{"compound": "BaIr2B2", "space_group": "I4/mmm, No. 139", "method": "HSE06 with spin–orbit coupling", "S_undoped(300 K) [μV/K]": 3, "S_undoped(600 K) [μV/K]": 7, "S_undoped(900 K) [μV/K]": 8}
{"compound": "defect chalcopyrite ZnGa2S4", "system": "Li dopant on a Zn site (Li_Zn)", "method": "r2SCAN with HSE06 band edges", "remark": "further charges may be stable", "trap level Et − Ev (0/-1) [eV]": 0.65, "trap depth Ec − Et (0/-1) [eV]": 2.89}
{"compound": "ordered In0.125Ga0.875Sb", "space_group": "R3m, No. 160", "method": "HSE12s", "calculated bandgap energy [eV]": 0.54}
{"compound": "W6PtAl", "space_group": "P4/mmm, No. 123", "method": "PBEsol", "volume [Å³ per atom]": 15.4}